Simulation summary

- Cu as an interstitial at the interface of SiO2 on Si(110), graded model, 1.59×10¹⁴ per cm²: HSE06 hybrid DFT (remark: another sort of site lies lower; a nearly equal site gives another shift; includes band bending; an idealized interface; this method failed its lab check) potential step from the dopant (rise of SiO2's bands against Si's) -0.33 eV
- potassium interstitial defect at the interface of SiO2 with silicon (001), graded model, 1.69×10¹⁴ cm⁻²: HSE06 hybrid DFT (remark: includes band bending; a lone dopant may differ; an idealized interface; this method failed its lab check) potential step from the dopant (rise of SiO2's bands against Si's) -2.65 eV